hexagonal C2GePTa4 (space group P-6m2, #187) by r2SCAN meta-GGA => average interband contribution to Im(ε) in the 800–2500 nm range 35
Sc2MgInN (space group P4/mmm) by r2SCAN meta-GGA => electron occupation of the 2p subshell per nitrogen atom 4.5, band center ε_2p − EF of occupied N states -4.17 eV
tetragonal Au2BaBr8 (space group I422, #97) by r2SCAN+rVV10 => in-plane (ab) electron effective mass 0.90 m₀, electron effective mass along [001] 0.40 m₀
orthorhombic CoScSi(101) surface (space group Pnma, #62), ScSi termination above Sc by r2SCAN meta-GGA => vertical relaxation of surface scandium (negative towards the centre of the slab) -0.07 Å, vertical relaxation of surface silicon (negative towards the centre of the slab) -0.09 Å
stannite BeCu2S4Sn, at 300 K by r2SCAN meta-GGA => lattice thermal conductivity (κl) along [100] 7.3 W m⁻¹ K⁻¹, phonon thermal conductivity along b 7.3 W m⁻¹ K⁻¹, c-axis lattice thermal conductivity 6.9 W m⁻¹ K⁻¹
orthorhombic La7N2Sn3 (space group Cmmm, #65) by r2SCAN meta-GGA (remark: metallic, and in good metals electrons carry most of the heat) => K/G 2.01, speed of sound (longitudinal) 3.84 km s⁻¹, transverse sound velocity 2.10 km s⁻¹, mean sound velocity vm 2.34 km s⁻¹, T_Debye 231 K, minimum lattice thermal conductivity 0.49 W m⁻¹ K⁻¹
beta-GaS (space group P63/mmc) by HSE06+D3 => T_Debye 301 K [expt.: Debye temperature 215 K (hexagonal)]
Ga on AlSb(110) by r2SCAN meta-GGA => interfacial energy per unit area (γ_int) 0.60 J/m^2